Formula; Space group; Case; Functional; Remark; RPBE activation energy for CO dissociation from the gas phase [eV]
Hf4BN2; Cmcm, No. 63; (001) slab; RPBE; on (001), with the saddle 1.76 eV below the gas; 0.00